Formula & Space group & Functional & Volume of the conventional unit cell (hexagonal axes) [Å³] & Number of formula units Z & Volume per atom [Å³] \\
\hline
Ca3ZnO4 & R-3m & DFT (PBE) & 313.3 & 3 & 13.05 \\